Calculated properties

compound	symmetry	case	theory	result
AlFe3Mn8Li4O16	P-4m2, #115	-	r2SCAN+U	maximum local magnetic moment 3.98 μB; Js 0.75 T; lowest energy among non-FM spin configurations, referenced to FM -198 meV per magnetic atom
intermetallic CrIr7	Fm-3m, #225	(111) in-plane biaxial strain of +3%	r2SCAN	average volume per atom 14.7 Å³ per atom
BaFeN2 (barium iron nitride)	Cmce, #64	-	r2SCAN	Ba root mean square displacement (1D RMSD) at 0 K 0.039 angstrom; Fe root mean square displacement (1D RMSD) at 0 K 0.039 angstrom; N root mean square displacement (1D RMSD) at 0 K 0.064 angstrom
GeO2(100) (P4_2/mnm)/Ba2ZrO4(001) (I4/mmm) junction	-	-	r2SCAN+rVV10	work of separation (WoS) 0.49 J/m2; shortest interfacial contact distance 2.95 angstrom; potential step due to the interface dipole 1.94 eV